pyrite-type RhSe2 was studied in B3LYP, where its magnetic moment equals 0.67 μB/formula unit. K2LiO6Os2 (R-3) was studied in DFT (PBE) (remark: another spin order may be lower), where its magnetic moment equals 1.01 μB/formula unit. Within TM, Cr2ScTe4 (C2/m) is found to have a magnetic moment of 6.98 μB/formula unit. Rb7Er6IrS14 (R-3) was studied in r2SCAN meta-GGA (remark: 4f moments left out), where its magnetic moment equals 0.00 μB/formula unit. Within r2SCAN+U, AlCo5Li2O8 (Immm) is found to have a magnetic moment of 4.0 μB/formula unit. Within r2SCAN meta-GGA, CuIrSr (Imma) is found to have a magnetic moment of 0.34 μB/formula unit. Within DFT (PBEsol), Co3Ni2 (R-3m) is found to have a magnetic moment of 6.05 μB/formula unit. Co6IrMo (P4/mmm) was studied in SOGGA (remark: another spin order may be lower), where its magnetic moment equals 4.50 μB/formula unit.